DFT results

When Hf$_3$Lu$_8$Se$_{18}$ in No. 5 is calculated with r²SCAN+rVV10, the magnetic moment is 0.00 μ_B/atom. We ran r2SCAN on Cr$_4$Zr$_2$Si$_5$ in No. 72 and found that its Bader volume averaged over Zr sites is 13.2 Å^3, its Bader volume averaged over Cr sites is 11.3 Å^3 and its Bader volume averaged over Si sites is 16.6 Å^3. When Fm-3m AcH2(110) on Fd-3m MgAl2O4(110) is calculated with r²SCAN+rVV10, the shortest nearest-neighbour distance across the interface is 1.72 angstrom and the interface dipole is -0.79 eV. When Rh$_5$Mg$_2$GeB$_2$ in No. 127 is calculated with r2SCAN, the shear elastic modulus is 99.0 GPa, the modulus of elasticity in tension is 256 GPa, the lateral contraction ratio ν is 0.29, the crystal density is 8.62 g cm⁻³, the bulk modulus of elasticity is 207 GPa and the universal anisotropic index is 0.15. We ran r2SCAN on Nb$_3$LaSr$_3$O$_{12}$ in No. 146 and found that its self-trapped electron level depth is 1.43 eV and its self-trapping energy of the electron polaron is 0.56 eV. We ran r²SCAN+rVV10 on C$_{15}$H$_{15}$ClCuN$_3$ in No. 36 and found that its unsigned quadrupole coupling constant (QCC) of Cl is 9.81 MHz and its max. NQR freq. (Cl) is 4.93 MHz. We ran r2SCAN on Y3Ag2In9 in Immm and found that its plasma frequency is 3.72 eV, its rms band velocity at the Fermi level is 5.63 ×10⁵ m/s, its ρλ is 21.8 ×10⁻¹⁶ Ω m², its minimum plasma frequency is 2.94 eV, its ħω_p (max) is 4.14 eV and its ρλ product along the best axis is 17.4 ×10⁻¹⁶ Ω m². When Pt$_{Na}$ in BiAg$_2$NaBr$_6$ in No. 146 (1 in 4) is calculated with r2SCAN (remark: doubtful), the M$_{tot}$ per cell is 0.250 μB and the maximum site-projected spin moment is 0.192 μB. We ran r2SCAN on Sn$_3$CuPt$_4$Ca$_2$ in No. 115 and found that its real part of the dielectric constant at a wavelength of 633 nm is -8.5 and its imaginary relative permittivity (2nk) at 633 nm is 13. When Ag$_2$CaKTe$_4$ in No. 107 is calculated with r²SCAN+rVV10, the calculated electronic band gap is 0.00 eV. When ThRuHg in Cmcm is calculated with r2SCAN, the main component V$_{zz}$ of the EFG tensor at Ru is -13.1 ×10²¹ V/m² and the η$_Q$(Ru) is 0.28. When AgYBaO$_3$ in No. 11 is calculated with r2SCAN, the NN Ag–O separation is 2.05 angstrom, the NN Y–O separation is 2.19 angstrom and the NN Ba–O separation is 2.51 angstrom. We ran r²SCAN+rVV10 on U$_2$Cs$_2$S$_5$ in No. 64 and found that its effective mass of electrons is 9.30 m_0. When the (061) surface of MnLaSi$_2$ in No. 63 is calculated with r2SCAN, the surface energy γ is 1.03 J m⁻². We ran r2SCAN on Ga$_7$Ba$_{12}$O in No. 148 and found that its number of interstitial electrons per formula unit is 0.77. When Ge(TeO3)2 in P21/c (at 600 K) is calculated with r2SCAN, the phononic part of the thermal conductivity for heat flow along the crystallographic a axis is 5.2 W/mK, the κ$_{lat}$ (b axis) is 2.2 W/mK and the lattice thermal conductivity κ$_l$ in the c direction is 3.5 W/mK. When Mn4CoGa in C2/m is calculated with PET-OMat-S (machine-learned potential), the E$_{form}$ is -0.06 eV/atom. When BaTl$_2$Se$_2$ in No. 166 (temperature: 300) is calculated with r²SCAN+rVV10, the lattice thermal conductivity along the most conductive direction at room temperature (BTE, r2SCAN) is 1.10 W/mK, the isotropic average of the lattice thermal conductivity tensor at room temperature without isotopic disorder (phonon Boltzmann equation, r2SCAN meta-GGA) is 1.04 W/mK, the four-phonon (4ph) share of scattering among the phonons responsible for heat transport at room temperature from the Peierls–Boltzmann equation in r2SCAN is 11.0 %, the Λ at κ$_{cum}$/κ$_L$ = 0.5 (r2SCAN phonon BTE, 300 K) is 8.6 nm, the phononic thermal conductivity κ$_{ph}$ parallel to the crystallographic a axis at room temperature from the BTE at the r2SCAN level is 1.10 W/mK and the b-axis lattice thermal conductivity at room temperature from the Boltzmann transport equation with r2SCAN is 1.10 W/mK. When Ga$_3$In$_3$As$_4$P$_2$ in No. 156 is calculated with r²SCAN+D3(BJ)-ATM+SOC (remark: doubtful: the gap is so narrow that the bands may be inverted), the effective mass of electrons is 0.05 m_0. We ran HSE06 on KBrF in No. 139 and found that its calculated minimum direct energy gap is 3.37 eV and its calculated E$_g$ (with SOC) is 3.18 eV. We ran r²SCAN+rVV10 on In$_2$O$_2$F$_6$ in No. 69 (remark: elastically unstable) and found that its stiffness matrix element C$_{44}$ is 9.7 GPa, its stiffness matrix element C$_{55}$ is -1.6 GPa and its stiffness matrix element C$_{66}$ is 10.4 GPa. We ran r²SCAN + SOC on 1T-hafnium(IV) telluride in No. 164 (remark: The undoped crystal's own electrons and holes change the coefficient by 10 μV/K or more up to 10²⁰ per cm³ at 300 K, up to 10²⁰ at 600 K and up to 10²¹ at 900 K, and the second set's often at heavier doping and lower temperature too. Those values, of which some even have their sign reversed, hang on the overlap, and on giving electrons and holes the same relaxation time. r2SCAN can close a real gap. HSE06 gives these bands no gap) and found that its 300 K thermoelectric power (TEP) without doping is -23 uV/K, its 600 K thermoelectric power (TEP) without doping is -38 uV/K and its 900 K thermoelectric power (TEP) without doping is -43 uV/K. We ran r2SCAN on CdTcO4Cl in C2/m and found that its hole mass along the b-axis is 3.1 m_0 and its a-axis hole mass m$_h$,a is 7.4 m_0. We ran r²SCAN with HSE06 band edges on V$_{Ca}$ in Zn$_2$CaAs$_2$ in No. 164 (in the growth that favours it most) and found that its defect formation enthalpy with the Fermi energy at midgap is -0.21 eV. We ran r2SCAN on the (101) surface of Al$_8$Cu$_4$Th in No. 139 and found that its surface energy γ is 1.21 J m⁻². When CaCrO$_5$As in No. 15 is calculated with r²SCAN+U and HSE06, the static dielectric constant κ is 10.6. When SrCa2RhIn in P4/mmm is calculated with r2SCAN, the cell volume per atom is 31.4 Å³ per atom. We ran r²SCAN+rVV10 on a tetragonal ZrS(001)/hexagonal GaN(10$\bar{1}$0) junction (remark: this method failed a lab check: work of separation) and found that its ideal work of separation is 1.38 J m⁻². We ran r²SCAN+rVV10 on Cs$_3$AsCl$_6$ in No. 14 and found that its n-type DOS effective mass is 4.2 m_0, its effective conduction band density of states (300 K) is 2.2e+20 cm^-3, its energy of the next conduction band above the lowest one is 0.00 eV, its valence-band hole effective mass is 2.1 m_0, its hole DOS effective mass is 3.0 m_0 and its effective valence band density of states (300 K) is 1.3e+20 cm^-3. When Fe$_2$V$_4$Hf$_3$ in No. 2 is calculated with r2SCAN, the NN V–Fe separation is 2.51 angstrom, the shortest Fe–Fe bond length is 2.53 angstrom, the NN Hf–Fe separation is 2.92 angstrom and the NN Hf–V separation is 2.93 angstrom. We ran r²SCAN with HSE06 band edges on H$_{i}$ in MoPr$_2$B$_2$O$_9$ in No. 2 (in the growth that favours it most) (remark: further charges may be stable) and found that its defect formation enthalpy with the Fermi energy at midgap is 0.14 eV. We ran r2SCAN on Al$_6$RuFeLa$_2$ in No. 123 (2 + 2 superlattice) and found that its electronic density of states near the Fermi level (within about 0.4 eV) is 0.320 states/eV per atom.